At the r2SCAN meta-GGA level, orthorhombic Ga6ZnZr (Cmmm) shows an E above hull of 137 meV per atom, an E_coh of 3.15 eV atom⁻¹, a DOS at the Fermi level of 0.32 per eV per atom, a Sommerfeld parameter γ from the bare DOS at E_F of 6.08 mJ/(mol K²) and a mass density of 6.88 g cm⁻³. At the r2SCAN meta-GGA level, Ba2Au2Ga (C2/m) shows an E above hull of 69 meV per atom, an E_coh of 3.44 eV atom⁻¹, a DOS at the Fermi level of 0.61 per eV per atom, a Sommerfeld parameter γ from the bare DOS at E_F of 7.20 mJ/(mol K²), a mass density of 7.92 g cm⁻³ and a ΔH_f (incl. SOC) of -0.695 eV atom⁻¹. At the r2SCAN meta-GGA level, monoclinic Ga4AgMg (P2/m) shows an E above hull of 108 meV per atom, an E_coh of 2.63 eV atom⁻¹, a DOS at the Fermi level of 0.31 per eV per atom, a Sommerfeld parameter γ from the bare DOS at E_F of 4.44 mJ/(mol K²) and a mass density of 6.38 g cm⁻³. According to r2SCAN meta-GGA, monoclinic Ga3Au2Sr (C2/m) has an E above hull of 68 meV per atom, an E_coh of 3.35 eV atom⁻¹, a DOS at the Fermi level of 0.38 per eV per atom, a Sommerfeld parameter γ from the bare DOS at E_F of 5.46 mJ/(mol K²), a mass density of 8.92 g cm⁻³ and a ΔH_f (incl. SOC) of -0.510 eV atom⁻¹. According to r2SCAN meta-GGA, tetragonal Zn4Au3PdLa2 (P-4m2) has an E above hull of 27 meV per atom, an E_coh of 3.44 eV atom⁻¹, a DOS at the Fermi level of 0.62 per eV per atom, a Sommerfeld parameter γ from the bare DOS at E_F of 14.7 mJ/(mol K²), a mass density of 10.09 g cm⁻³ and a ΔH_f (incl. SOC) of -0.647 eV atom⁻¹. At the r2SCAN meta-GGA level, hexagonal CuDyGe (P6_3mc) shows an E above hull of 0.0 meV per atom, a DOS at the Fermi level of 0.15 per eV per atom, a Sommerfeld parameter γ from the bare DOS at E_F of 1.08 mJ/(mol K²) and a mass density of 8.84 g cm⁻³. At the r2SCAN meta-GGA level, tetragonal In4AgSr5 (P4/mmm) shows an E above hull of 37 meV per atom, an E_coh of 2.62 eV atom⁻¹, a DOS at the Fermi level of 0.54 per eV per atom, a Sommerfeld parameter γ from the bare DOS at E_F of 12.8 mJ/(mol K²) and a mass density of 5.10 g cm⁻³. According to r2SCAN meta-GGA, orthorhombic Ga9Pd2Mg3 (Immm) has an E above hull of 18 meV per atom, an E_coh of 3.07 eV atom⁻¹, a DOS at the Fermi level of 0.22 per eV per atom, a Sommerfeld parameter γ from the bare DOS at E_F of 7.4 mJ/(mol K²) and a mass density of 6.36 g cm⁻³. At the r2SCAN meta-GGA level, tetragonal Os2PuSi2 (I4/mmm) shows an E above hull of 0.0 meV per atom, an E_coh of 6.43 eV atom⁻¹, a DOS at the Fermi level of 0.76 per eV per atom, a Sommerfeld parameter γ from the bare DOS at E_F of 9.00 mJ/(mol K²), a mass density of 13.31 g cm⁻³ and a ΔH_f (incl. SOC) of -0.665 eV atom⁻¹. According to r2SCAN meta-GGA, SrPdAl (P4/nmm) has an E above hull of 28 meV per atom, an E_coh of 3.81 eV atom⁻¹, a DOS at the Fermi level of 0.61 per eV per atom, a Sommerfeld parameter γ from the bare DOS at E_F of 4.29 mJ/(mol K²) and a mass density of 5.02 g cm⁻³. At the r2SCAN meta-GGA level, hexagonal ZnNbMg14 (P-6m2) shows an E above hull of 89 meV per atom, an E_coh of 1.93 eV atom⁻¹, a DOS at the Fermi level of 0.42 per eV per atom, a Sommerfeld parameter γ from the bare DOS at E_F of 16.0 mJ/(mol K²) and a mass density of 2.43 g cm⁻³. At the r2SCAN meta-GGA level, Ba4Ag2N (I4/mmm) shows an E above hull of 87 meV per atom, an E_coh of 2.99 eV atom⁻¹, a DOS at the Fermi level of 0.52 per eV per atom, a Sommerfeld parameter γ from the bare DOS at E_F of 8.54 mJ/(mol K²) and a mass density of 5.05 g cm⁻³. At the r2SCAN meta-GGA level, Sc5AlSn3 (P63/mcm) shows an E above hull of 52 meV per atom, an E_coh of 4.38 eV atom⁻¹, a DOS at the Fermi level of 0.86 per eV per atom, a Sommerfeld parameter γ from the bare DOS at E_F of 18.18 mJ/(mol K²), a mass density of 5.08 g cm⁻³ and a ΔH_f (incl. SOC) of -0.660 eV atom⁻¹. According to r2SCAN meta-GGA, orthorhombic Zn6Mg3Ba2 (Cmmm) has an E above hull of 55 meV per atom, an E_coh of 1.79 eV atom⁻¹, a DOS at the Fermi level of 0.58 per eV per atom, a Sommerfeld parameter γ from the bare DOS at E_F of 15.0 mJ/(mol K²) and a mass density of 4.43 g cm⁻³. At the r2SCAN meta-GGA level, cubic Hf4CuS8 (F-43m) shows an E above hull of 14 meV per atom, an E_coh of 5.73 eV atom⁻¹, a DOS at the Fermi level of 0.25 per eV per atom, a Sommerfeld parameter γ from the bare DOS at E_F of 7.7 mJ/(mol K²), a mass density of 6.24 g cm⁻³ and a ΔH_f (incl. SOC) of -1.648 eV atom⁻¹. At the r2SCAN+rVV10 level, monoclinic UMnK2Te4 (P2/m) shows an E above hull of 45 meV per atom, an E_coh of 3.70 eV atom⁻¹, a DOS at the Fermi level of 0.27 per eV per atom, a Sommerfeld parameter γ from the bare DOS at E_F of 5.04 mJ/(mol K²), a mass density of 5.43 g cm⁻³ and a ΔH_f (incl. SOC) of -1.028 eV atom⁻¹.